First-principles data

According to PBEsol, rhombohedral Cd3InScO6 (R3m) has a cell volume (hexagonal axes, Z = 3) of 484.4 Å³ and a volume per atom of 14.68 Å³.

According to PET-OMat-S (machine-learned potential), monoclinic NbMoGe2Si2 (Pm) has a unit cell volume (12 atoms) of 189.9 Å³.